Calculations on zirconium at the aluminum position in non-crystalline Al50N50 (⟨…⟩ over sites) with r²SCAN (remark: the same calculation in HSE06 failed its lab check in oxides; a learned potential made the glass) yield a (+1/0) defect level above the top of the valence band of 2.30 eV, a (0/−1) defect level above the top of the valence band of 2.56 eV and a (+1/−1) defect level above the top of the valence band of 2.43 eV.

With HSE06, we obtain for a sulfur vacancy defect in monoclinic HgZnS2 (Cm) (2a position with (x, y, z) = (0.44, 0, 0.78)) a (+2/0) defect level above the top of the valence band of 0.94 eV and a (+2/0) defect level below the bottom of the conduction band of 0.58 eV.

With DD-RSH-CAM, we obtain for a tellurium vacancy defect in monoclinic Sc2GeTe4 (C2/m) (4i site at (0.12, 0, 0.46)) (remark: further charges may be stable) a (+2/+1) defect level above the top of the valence band of 0.76 eV, a (+2/+1) defect level below the bottom of the conduction band of 0.00 eV, a (+1/0) defect level above the top of the valence band of 0.76 eV and a (+1/0) defect level below the bottom of the conduction band of 0.00 eV.

With DD-RSH-CAM, we obtain for nitrogen at the selenium position in orthorhombic CsErZnSe3 (Cmcm) (4c site (0, 0.95, 0.25)) (remark: further charges may be stable; 4f levels left out) a (+1/0) defect level above the top of the valence band of 0.15 eV, a (+1/0) defect level below the bottom of the conduction band of 3.49 eV, a (0/−1) defect level above the top of the valence band of 0.86 eV and a (0/−1) defect level below the bottom of the conduction band of 2.78 eV.

With r2SCAN with HSE06 band edges, we obtain for iron at the tantalum position in tetragonal AlTaO4 (I4_1md) a (0/−1) defect level above the top of the valence band of 1.39 eV, a (0/−1) defect level below the bottom of the conduction band of 2.89 eV, a (−1/−2) defect level above the top of the valence band of 1.78 eV, a (−1/−2) defect level below the bottom of the conduction band of 2.49 eV, a (−2/−3) defect level above the top of the valence band of 4.10 eV and a (−2/−3) defect level below the bottom of the conduction band of 0.18 eV.

Calculations on nitrogen at the sulfur position in olivine-type Mg2GeS4 (4c site (0.41, 0.25, 0.28)) with HSE06 yield a (0/−1) defect level above the top of the valence band of 0.63 eV and a (0/−1) defect level below the bottom of the conduction band of 2.87 eV.

Calculations on a pair made of calcium at the gallium position and fluorine at an interstitial site in GaN with r²SCAN (remark: Ca_Ga–F_i can rearrange into a lower defect) yield a (−1/−2) defect level above the top of the valence band of 0.87 eV.

Calculations on S on O's site in amorphous Zr2Al2O7 (mean over sites) with HSE06 (remark: this method failed its lab check; a learned potential made the glass) yield a (+2/+1) defect level above the top of the valence band of 2.72 eV, a (+2/+1) defect level below the bottom of the conduction band of 2.55 eV, a (+1/0) defect level above the top of the valence band of 1.50 eV, a (+1/0) defect level below the bottom of the conduction band of 3.77 eV, a (+2/0) defect level above the top of the valence band of 2.11 eV and a (+2/0) defect level below the bottom of the conduction band of 3.16 eV.

Calculations on zirconium at the scandium position in hexagonal ScAl3C3 (P6_3/mmc) with HSE06 yield a (+1/0) defect level above the top of the valence band of 0.74 eV and a (+1/0) defect level below the bottom of the conduction band of 0.00 eV.

Calculations on aluminum at the germanium position in trigonal GeSi3O8 (P3_221) with HSE06 (remark: further charges may be stable) yield a (0/−1) defect level above the top of the valence band of 1.31 eV and a (0/−1) defect level below the bottom of the conduction band of 5.66 eV.

With r2SCAN with HSE06 band edges, we obtain for a zinc-on-copper antisite defect in wurtzstannite Cu2ZnSiSe4 a (+1/0) defect level above the top of the valence band of 1.66 eV and a (+1/0) defect level below the bottom of the conduction band of 0.02 eV.

With r2SCAN with HSE06 band edges, we obtain for Sr on Ag's site in AgCu3O2 (R-3m) (remark: further charges may be stable) a (+1/0) defect level above the top of the valence band of 1.78 eV and a (+1/0) defect level below the bottom of the conduction band of 0.17 eV.

Calculations on a magnesium-on-tin antisite defect in chalcopyrite MgSnAs2 with r2SCAN+rVV10 with HSE06 band edges yield a (0/−1) defect level above the top of the valence band of 0.06 eV, a (0/−1) defect level below the bottom of the conduction band of 1.24 eV, a (−1/−2) defect level above the top of the valence band of 0.40 eV and a (−1/−2) defect level below the bottom of the conduction band of 0.90 eV.

With DD-RSH-CAM, we obtain for Zn on In's site in InF3 (R-3c) (remark: further charges may be stable) a (0/−1) defect level above the top of the valence band of 3.46 eV and a (0/−1) defect level below the bottom of the conduction band of 6.94 eV.

With HSE06, we obtain for aluminum at the beryllium position in orthorhombic BeSiAsP (I2_12_12_1) a (+1/0) defect level above the top of the valence band of 1.48 eV and a (+1/0) defect level below the bottom of the conduction band of 0.05 eV.

With HSE06, we obtain for chlorine at the oxygen position in alpha-SrSiO3 (8f lattice site located at 0.22, 0.41, 0.38) a (+1/−1) defect level above the top of the valence band of 4.57 eV and a (+1/−1) defect level below the bottom of the conduction band of 1.85 eV.

Calculations on hydrogen at an interstitial site in tetragonal HgZnTe2 (P-4m2) with HSE06 yield a (+1/0) defect level above the top of the valence band of 0.97 eV and a (+1/0) defect level below the bottom of the conduction band of 0.00 eV.

With DD-RSH-CAM, we obtain for interstitial Sr in Sr2TeF2 (I4/mmm) (remark: further charges may be stable) a (+2/+1) defect level above the top of the valence band of 2.31 eV, a (+2/+1) defect level below the bottom of the conduction band of 1.58 eV, a (+1/0) defect level above the top of the valence band of 3.69 eV and a (+1/0) defect level below the bottom of the conduction band of 0.20 eV.

Calculations on Nb on Ti's site in tetragonal BaTiO3 (P4mm) with HSE06 (remark: further charges may be stable; By its imaginary polar vibration the perfect crystal would distort at 0 K, and these numbers are for the undistorted form) yield a (+1/0) defect level above the top of the valence band of 3.35 eV and a (+1/0) defect level below the bottom of the conduction band of 0.00 eV.

With HSE06, we obtain for a silicon vacancy defect in monoclinic Cu2MgSiTe3S (Cm) (remark: further charges may be stable) a (+2/0) defect level above the top of the valence band of 0.30 eV, a (+2/0) defect level below the bottom of the conduction band of 1.42 eV, a (0/−1) defect level above the top of the valence band of 0.60 eV, a (0/−1) defect level below the bottom of the conduction band of 1.12 eV, a (−1/−2) defect level above the top of the valence band of 1.06 eV and a (−1/−2) defect level below the bottom of the conduction band of 0.66 eV.

Calculations on a pair made of a carbon-on-silicon antisite defect and magnesium at the silicon position in 4H-SiC (P6_3mc) with HSE06 yield a (+1/0) defect level above the top of the valence band of 0.32 eV, a (+1/0) defect level below the bottom of the conduction band of 2.82 eV, a (0/−1) defect level above the top of the valence band of 0.70 eV, a (0/−1) defect level below the bottom of the conduction band of 2.44 eV, a (−1/−2) defect level above the top of the valence band of 1.52 eV and a (−1/−2) defect level below the bottom of the conduction band of 1.62 eV.

Calculations on indium at the cadmium position in monoclinic Cu2CdSiSe2S2 (C2) with DD-RSH-CAM yield a (+1/0) defect level above the top of the valence band of 2.09 eV, a (+1/0) defect level below the bottom of the conduction band of 0.32 eV, a (0/−1) defect level above the top of the valence band of 2.16 eV and a (0/−1) defect level below the bottom of the conduction band of 0.25 eV.

Calculations on a pair made of carbon at the oxygen position and carbon at the oxygen position in c-In2O3 with r²SCAN (remark: a level of C_O–C_O may be missing) yield a (+4/+2) defect level above the top of the valence band of 0.58 eV.

Calculations on chromium at the copper position in monoclinic Cu2HgSiTe3Se (Cm) with r2SCAN+rVV10 with HSE06 band edges (remark: further charges may be stable) yield a (+1/0) defect level above the top of the valence band of 0.48 eV and a (+1/0) defect level below the bottom of the conduction band of 0.22 eV.

Calculations on silicon at the antimony position in rhombohedral CsSbF6 (R-3) with HSE06 yield a (+1/0) defect level above the top of the valence band of 2.09 eV, a (+1/0) defect level below the bottom of the conduction band of 5.76 eV, a (0/−1) defect level above the top of the valence band of 2.89 eV and a (0/−1) defect level below the bottom of the conduction band of 4.97 eV.

With r2SCAN with HSE06 band edges, we obtain for N vacancy in Ga2AlN3 (Imm2) (site 4d at 0 0.16 0.76) a (0/−1) defect level above the top of the valence band of 3.54 eV and a (0/−1) defect level below the bottom of the conduction band of 0.22 eV.

Calculations on carbon at the nitrogen position in monoclinic Hf3O3N2 (Cm) (2a position with (x, y, z) = (0.62, 0, 0.69)) with HSE06 (remark: further charges may be stable) yield a (+3/−1) defect level above the top of the valence band of 1.58 eV and a (+3/−1) defect level below the bottom of the conduction band of 2.85 eV.

With r2SCAN+rVV10 with HSE06 band edges, we obtain for nitrogen at the tellurium position in rhombohedral Cd4ZnTe5 (R3m) (3a position with (x, y, z) = (0, 0, 0.95)) a (0/−1) defect level above the top of the valence band of 0.06 eV and a (0/−1) defect level below the bottom of the conduction band of 1.51 eV.

Calculations on a magnesium vacancy defect in orthorhombic Ba4MgSi2N6 (Fddd) with DD-RSH-CAM yield a (0/−1) defect level above the top of the valence band of 1.19 eV, a (0/−1) defect level below the bottom of the conduction band of 1.86 eV, a (−1/−2) defect level above the top of the valence band of 1.37 eV and a (−1/−2) defect level below the bottom of the conduction band of 1.68 eV.

Calculations on iron at the beryllium position in tetragonal BeCN2 (I-4m2) with HSE06 yield a (+1/0) defect level above the top of the valence band of 0.74 eV, a (+1/0) defect level below the bottom of the conduction band of 4.27 eV, a (0/−1) defect level above the top of the valence band of 3.92 eV, a (0/−1) defect level below the bottom of the conduction band of 1.08 eV, a (−1/−3) defect level above the top of the valence band of 4.67 eV and a (−1/−3) defect level below the bottom of the conduction band of 0.34 eV.

With HSE06, we obtain for interstitial tantalum in M'-LuTaO4 a (+2/+1) defect level above the top of the valence band of 3.80 eV, a (+2/+1) defect level below the bottom of the conduction band of 1.95 eV, a (+1/0) defect level above the top of the valence band of 4.42 eV, a (+1/0) defect level below the bottom of the conduction band of 1.33 eV, a (0/−1) defect level above the top of the valence band of 4.73 eV and a (0/−1) defect level below the bottom of the conduction band of 1.02 eV.

Calculations on carbon at the oxygen position in kieserite (MgSO4·H2O) (8f lattice site located at 0.03, 0.3, 0.1) with r2SCAN with HSE06 band edges yield a (+2/+1) defect level above the top of the valence band of 1.75 eV, a (+2/+1) defect level below the bottom of the conduction band of 5.92 eV, a (+1/0) defect level above the top of the valence band of 2.94 eV, a (+1/0) defect level below the bottom of the conduction band of 4.74 eV, a (0/−1) defect level above the top of the valence band of 3.76 eV and a (0/−1) defect level below the bottom of the conduction band of 3.92 eV.